Task: estimate the r2SCAN+rVV10 result for cubic PuScCs2Br6 [#225].
Answer: unsigned on-site spin magnetic moment (Sc, w/ SOC) 0.66 μ_B, unsigned on-site spin magnetic moment (Pu, w/ SOC) 5.25 μ_B and spin contribution to the total magnetic moment with SOC 6.86 μB per formula unit

Task: estimate the r2SCAN result for tetragonal BiGaNi2Ti2 [#122].
Answer: Pugh ratio (K/G) 1.82, longitudinal speed of sound 5.28 km/s, shear sound velocity 2.97 km/s, Debye velocity 3.31 km/s, θ_Debye 385 K and minimum phonon thermal conductivity 0.96 W m-1 K-1

Q: What does r2SCAN give for cubic ZrPd24Sr7O32 [#204]?
A: The K_0 is 176 GPa.

Q: What does r2SCAN+U give for the (101) surface of BaMnO(BO3) [Pnma] (ending in O (out of BaO3) over B, Ba, BaO2 (out of BaO3) and O)?
A: The local magnetic moment of the topmost Mn atoms is 3.27 μ_B.

Task: estimate the r2SCAN result for tetragonal LaBaGe [#129].
Answer: largest magnetic moment from the spin density integrated over an atomic sphere 0.26 μ_B

Task: estimate the r2SCAN result for a (010)-oriented orthorhombic AuPd2Ca3 surface [#65] (slab thickness = 22.2 Å).
Answer: average nearest-neighbor distance ⟨d_NN⟩ 2.986 Å, separation of the film's two opposite outermost atomic planes 20.24 Å and minimum distance between any two atoms 2.878 Å

Task: estimate the r2SCAN result for orthorhombic ruthenium diselenide [#58].
Answer: n(Ru 4d) per atom summed over filled states 7.2, occupied Ru 4d band center relative to the valence band maximum -2.12 eV, n(Se 4p) per atom summed over filled states 4.1 and occupied Se 4p band center relative to the valence band maximum -4.17 eV

Q: What does r2SCAN+rVV10 give for trigonal MgCaSrBr6 [#163]?
A: The d_NN(Mg–Br) is 2.68 Å, the d_NN(Ca–Br) is 2.87 Å and the d_NN(Sr–Br) is 3.05 Å.